Formula & Symmetry & Functional & Result \\
\hline
CsRbPdF4 & Pmmm & LC-ωPBE & unit cell volume 165.7 Å³; number of atoms in the cell 7; volume per atom 23.66 Å³ \\
InF3 & R-3c & SCAN & unit cell volume (hexagonal axes) 343.3 Å³; number of atoms in the cell 24 \\
rock salt PbSe & - & PBEsol & unit cell volume 226.6 Å³; number of atoms in the cell 8 \\
HfSnSe4 & C2/m & r²SCAN+D3(BJ) & unit cell volume (12 atoms) 314.5 Å³; volume per atom 26.21 Å³ \\